{"compound": "Y4C2Te", "space_group": "R-3m", "method": "r2SCAN+rVV10", "states at the Fermi level [per eV per atom]": 0.44}
{"compound": "TiNb₅C₅ (titanium niobium carbide)", "space_group": "#12", "method": "r2SCAN", "states at the Fermi level [per eV per atom]": 0.33}